First-principles data

With PET-MAD-S 1.6 (machine-learned potential), we obtain for ZrIrPdAl (F-43m) a lowest q = 0 optical phonon frequency ν_opt (minus sign if imaginary) of 61.83 cm^-1.